{"formula": "CdHgP4N8", "sg": "C2", "xc": "r²SCAN", "net magnetic moment [μB per formula unit]": 0.00}
{"formula": "Ti3Cu2O8", "sg": "C2/m", "xc": "r²SCAN+U+rVV10", "net moment [μB/formula unit]": 0.00}
{"formula": "V2O3F3", "sg": "Cm", "xc": "r²SCAN+U+rVV10", "magnetic moment [μB per formula unit]": 0.00}
{"formula": "NiSi2P2", "sg": "P21/c", "xc": "r²SCAN+rVV10", "total spin moment [μB/formula unit]": 0.00}